DFT results

Crystal	Symmetry	Functional	Width of the photon-energy range with hyperbolic dispersion [eV]	avg. Im ε_inter for λ from 800 to 2500 nm
Y₃RhPt₂Zn₂Sn	Amm2	r2SCAN	0.00	40
Rh₂PdB₂	Cc	r2SCAN	0.00	31
Hf₃Ni	Cmcm	r2SCAN	0.00	45
ZnAl	Cm	r2SCAN	0.00	32
Pd₂CuZn₃	P3̄m1	r2SCAN	0.00	23
Ru₃Ga₂Ge	Cmmm	r2SCAN	0.00	8.2
LaPd₃Al₂	Cmcm	r2SCAN	0.00	42
PtZn₅	C2/m	r2SCAN	0.00	34